Calculated properties

Formula	Symmetry	expt.	Method	Result
CaEuH2Br2	P4mm	-	DFT (r2SCAN)	magnetization 0.67 T
CsK₂P₂	C2/m	-	r2SCAN+rVV10	magnetization 0.038 T; spin polarization P at the Fermi energy -80 %
La₂Al₂Si	Cmcm	-	DFT (r2SCAN)	magnetization 0.050 T; spin polarization P at the Fermi energy 15 %
VMnNiIr	Pmmm	-	DFT (r2SCAN)	magnetization 0.55 T; spin polarization P at the Fermi energy -48 %
Ba₂IrO₆	Fm3̄m	-	DFT (r2SCAN)	magnetization 0.069 T; spin polarization P at the Fermi energy 62 %
HfMn	Fd3̄m	-	DFT (r2SCAN)	magnetization 0.003 T; spin polarization P at the Fermi energy -2 %
Zr₄Co₇Ge₆	Im3̄m	-	DFT (r2SCAN)	magnetization 0.047 T; spin polarization P at the Fermi energy 94 %
ScMg₃Co₈	P3m1	-	DFT (r2SCAN)	magnetization 0.88 T; spin polarization P at the Fermi energy -57 %
triiron silicide (Fe₃Si)	Fm3̄m	saturation magnetisation = 1.24 T	DFT (r2SCAN)	magnetization 1.72 T; spin polarization P at the Fermi energy -40 %
CuHfTiS4	Imma	-	DFT (r2SCAN)	magnetization 0.006 T; spin polarization P at the Fermi energy -2 %
SrNiIr	Imma	-	DFT (r2SCAN)	magnetization 0.070 T; spin polarization P at the Fermi energy -6 %
RbMoBr₃Cl₃	Cm	-	r2SCAN+U+rVV10	magnetization 0.046 T
NbVS₅	P2₁/m	-	r2SCAN+rVV10	magnetization 0.13 T; spin polarization P at the Fermi energy 65 %
La₃Rh₄Ga₂Si₂	Immm	-	DFT (r2SCAN)	magnetization 0.018 T; spin polarization P at the Fermi energy -10 %
CsAmS₄	P4/nbm	-	r2SCAN+rVV10	magnetization 0.45 T; spin polarization P at the Fermi energy 100 %
EuY₂Si₃O₁₀	P1̄	-	DFT (r2SCAN)	magnetization 0.40 T
MnAu8In2	Immm	-	DFT (r2SCAN)	magnetization 0.26 T; spin polarization P at the Fermi energy -2 %
Cr₂(PO₄)₃	R3̄c	-	r2SCAN+U	magnetization 0.16 T; spin polarization P at the Fermi energy 100 %
K₂CuF₈	C2/m	-	DFT (r2SCAN)	magnetization 0.069 T
CoBe₃	I4/mmm	-	DFT (r2SCAN)	magnetization 0.35 T; spin polarization P at the Fermi energy 99 %
Ni₁₂Pt₃Cu	P4/mmm	-	DFT (r2SCAN)	magnetization 0.64 T; spin polarization P at the Fermi energy -75 %
Y₂Mg₃	P4/mmm	-	DFT (r2SCAN)	magnetization 0.002 T; spin polarization P at the Fermi energy -4 %
NiRuRh₂	P4/mmm	-	DFT (r2SCAN)	magnetization 0.26 T; spin polarization P at the Fermi energy -32 %
SrCoNiAs₂	I4̄m2	-	DFT (r2SCAN)	magnetization 0.23 T; spin polarization P at the Fermi energy 12 %